First-principles data

Within r²SCAN, Y2Rb3Cs3F12 (R3) is found to have a conventional cell volume (hexagonal axes) of 1463 Å³, a number of formula units Z of 3 and a volume per atom of 24.38 Å³. Within PET-OMat-S (machine-learned potential), Ag3CrTe4 (Imm2) is found to have a cell volume V (Z = 4) of 986.7 Å³. Within r²SCAN, InCsCl3 (I4/m) is found to have a volume of the conventional unit cell (Z = 20) of 3238 Å³ and a volume per atom of 32.38 Å³. PbCsGeO3F (P-6m2) was studied in GGA-PBEsol, where its unit-cell volume (7 atoms) equals 145.3 Å³ and its volume per atom equals 20.75 Å³. Within SevenNet-0+D3(BJ) (machine-learned potential), LaH2I (R-3m) is found to have a volume of the unit cell (hexagonal axes) of 496.6 Å³ and a number of atoms in the cell of 24. diamond-cubic Ge (Fd-3m) was studied in LDA, where its volume of the conventional unit cell equals 174.9 Å³, its number of atoms in the cell equals 8 and its volume per atom equals 21.86 Å³. PtHfS2Se2 (P-3m1) was studied in rVV10, where its cell volume V equals 137.7 Å³ and its number of formula units Z equals 1. Within r²SCAN, NbNiP2 (P63/mmc) is found to have a unit cell volume (Z = 2) of 116.2 Å³ and a volume per atom of 14.52 Å³.